Simulation summary

We ran r2SCAN with HSE06 band edges on the TiSe/4H-SiC (0001) contact (remark: this method failed its lab check) and found that its n-type barrier height is 0.44 eV and its p-type barrier height is 2.70 eV.

When a Pt (111)/YAlO₃ (100) (orthorhombic perovskite type) stack is calculated with r2SCAN+rVV10 with HSE06 band edges, the n-type barrier height is 3.99 eV.

When Si(110)/MoSi₂(001) heterointerface with As atoms occupying Si sites (1.59×10¹⁴/cm²) is calculated with r²SCAN (remark: a nearly equal site gives another shift; an idealized interface; this method failed its lab check), the Schottky barrier height for electrons, φ_Bn is 0.19 eV and the Schottky barrier height to p-type material, φ_Bp is 0.59 eV.

We ran r2SCAN+rVV10 with HSE06 band edges on a film of HfN (100) on Si₂CN₄ (100) (remark: this method failed a lab check: a barrier's change between two metals on one substrate) and found that its n-type barrier height is 2.62 eV and its p-type barrier height is 3.15 eV.

When a film of W₅Si₃ (100) on BiGaO₃ (100) is calculated with r2SCAN+rVV10 with HSE06 band edges (remark: this method failed a lab check: a barrier's change between two metals on one substrate), the n-type barrier height is 0.51 eV and the p-type barrier height is 2.44 eV.

We ran r2SCAN+rVV10 with HSE06 band edges on a film of SiTe₂ (011̄1) on CaO (100) (remark: this method failed a lab check: a barrier's change between two metals on one substrate) and found that its n-type barrier height is 4.46 eV and its p-type barrier height is 0.86 eV.

We ran r2SCAN+rVV10 with HSE06 band edges on a film of Ra (100) on CaZnF₄ (001) (remark: this method failed a lab check: a barrier's change between two metals on one substrate) and found that its n-type barrier height is 0.62 eV and its p-type barrier height is 7.20 eV.

We ran r2SCAN with HSE06 band edges on the Zr₃Cu₄Si₂/GaAs (001) contact (remark: this method failed its lab check) and found that its n-type barrier height is 0.54 eV and its p-type barrier height is 0.68 eV.

We ran r2SCAN+rVV10 with HSE06 band edges on a film of Ti₂N (210) on SrS₂ (112) (remark: this method failed a lab check: a barrier's change between two metals on one substrate) and found that its n-type barrier height is 0.859 eV and its p-type barrier height is 1.52 eV.

When the ZrB₂/InAlAs₂ (001) contact is calculated with r2SCAN with HSE06 band edges (remark: this method failed a lab check: a barrier's change between two contacts on one III–V crystal; this method failed a lab check: a barrier's change between two nitrides or other such compounds on Si or Ge), the n-type barrier height is 0.46 eV and the p-type barrier height is 0.90 eV.

When P4/mmm FePt(100) on F-43m ZnS(110) is calculated with r2SCAN+rVV10 with HSE06 band edges (remark: this method failed a lab check: a barrier's change between two metals on one substrate), the n-type barrier height is 1.31 eV and the p-type barrier height is 2.10 eV.

We ran r2SCAN+rVV10 with HSE06 band edges on a film of NbSe₂ (0001) on CuSbS₂ (001) (remark: this method failed a lab check: a barrier's change between two metals on one substrate) and found that its n-type barrier height is 0.95 eV and its p-type barrier height is 0.69 eV.